According to r2SCAN, antiperovskite Co3InN has an ε′(633 nm) of 3.7 and an ε″(633 nm) of 20. According to r2SCAN, TiZn3Ga3 in No. 166 has an ε′(633 nm) of 5.0 and an ε″(633 nm) of 26. At the r2SCAN level, VRh2Zn in No. 225 shows an ε′(633 nm) of 11 and an ε″(633 nm) of 27. According to r2SCAN, Mo3Fe in No. 65 has an ε′(633 nm) of -3.8 and an ε″(633 nm) of 32.